Simulation summary

## MgZnHgCl6 (Cm)
r2SCAN+rVV10 results
remark: doubtful: it includes the strain energy of another functional's geometry
MgHg2Cl6–MgZn2Cl6 mixing energy (C2/m endmembers as reference): 8.057 meV atom⁻¹

## BeAlB3O7 (#215)
r2SCAN results
mean linear thermal expansion coefficient at 300 K within the full quasi-harmonic approximation (r2SCAN): 3.6 10⁻⁶/K
fraction of the positive contribution to thermal expansion canceled by modes with negative Grüneisen parameters at 300 K (r2SCAN): 0.00 %
lattice heat conductivity over linear thermal expansivity (λ_lat/α) at 300 K with the r2SCAN functional: 16.07 MW/m

## Cs2InV2F7 (#139)
r2SCAN+U results
effective mass of electrons in the (001) plane: 0.48 m₀

## Fd-3m Ge(100) on Fm-3m NiO(100)
r2SCAN+rVV10 with HSE06 band edges results
valence-band edge of Ge above that of NiO: 1.61 eV
conduction-band edge of Ge above that of NiO: -2.35 eV

## NbF4(001) slab (#139), terminated by F over NbF2, from the bulk band edges
r2SCAN+rVV10 results
surface EA: 5.23 eV

## Ta4GaSiC2 (#187)
r2SCAN results
EFG Vzz (Ga): -12.8 ×10²¹ V/m²
EFG asymmetry parameter η at the Ga site: 0.00
modulus of the gallium nuclear quadrupole coupling e²Qq/h: 52.9 MHz
highest pure quadrupole resonance frequency of gallium: 26.4 MHz
EFG Vzz (Si): -4.48 ×10²¹ V/m²
EFG asymmetry parameter η at the Si site: 0.00

## Rh(111) in contact with GaPO4(01−12) (berlinite structure)
r2SCAN+rVV10 results
metal–substrate distance: 2.03 Å

## Sn2O(CO3) (#19)
HSE06 results
theoretical lowest direct bandgap: 4.33 eV
theoretical Eg^SOC: 4.09 eV
theoretical direct gap Eg,dir with spin-orbit coupling included: 4.26 eV

## LiAgTe (#216)
HSE06 results
theoretical band-gap energy: 1.62 eV

## ScPtCoIn (#216)
HSE06 results
formation enthalpy: -0.90 eV/atom

## C6H9N3S (#2)
r2SCAN+rVV10 results
electron effective mass me* at 3° to [1−10]: 1.7 m₀
electron effective mass me* at 8° to [110]: 4.3 m₀
electron effective mass at 2° from c*: 31 m₀

## AgZrF5 (#71)
r2SCAN results
energy offset between the first and second valence bands: 0.27 eV